(Zr0.5Te0.5)O2 glass | r2SCAN+rVV10 (remark: a learned potential made the glass) | isochoric specific heat capacity from harmonic phonons at 100 K 0.180 J/(g K) | isochoric specific heat capacity from harmonic phonons at 150 K 0.264 J/(g K) | isochoric specific heat capacity from harmonic phonons at 200 K 0.327 J/(g K) | isochoric specific heat capacity from harmonic phonons at 250 K 0.374 J/(g K) | isochoric specific heat capacity from harmonic phonons at 300 K 0.408 J/(g K) | isochoric specific heat capacity from harmonic phonons at 400 K 0.451 J/(g K)
Zn/Hf-doped In2O3 glass (18 cation % Zn and 6 cation % Hf) | r2SCAN+rVV10 (remark: a learned potential made the glass) | isochoric specific heat capacity from harmonic phonons at 500 K 0.419 J/(g K) | isochoric specific heat capacity from harmonic phonons at 600 K 0.430 J/(g K)
Si26.7Ca9.8Al4.5O37.2N21.8 glass | r2SCAN+rVV10 (remark: a learned potential made the glass) | isochoric specific heat capacity from harmonic phonons at 100 K 0.240 J/(g K) | isochoric specific heat capacity from harmonic phonons at 150 K 0.394 J/(g K) | isochoric specific heat capacity from harmonic phonons at 200 K 0.523 J/(g K) | isochoric specific heat capacity from harmonic phonons at 250 K 0.630 J/(g K) | isochoric specific heat capacity from harmonic phonons at 300 K 0.718 J/(g K) | isochoric specific heat capacity from harmonic phonons at 400 K 0.847 J/(g K)
amorphous In72Si22Ge6 oxide | r2SCAN+rVV10 (remark: a learned potential made the glass) | isochoric specific heat capacity from harmonic phonons at 100 K 0.179 J/(g K) | isochoric specific heat capacity from harmonic phonons at 150 K 0.260 J/(g K) | isochoric specific heat capacity from harmonic phonons at 200 K 0.323 J/(g K) | isochoric specific heat capacity from harmonic phonons at 250 K 0.370 J/(g K) | isochoric specific heat capacity from harmonic phonons at 300 K 0.406 J/(g K) | isochoric specific heat capacity from harmonic phonons at 400 K 0.455 J/(g K)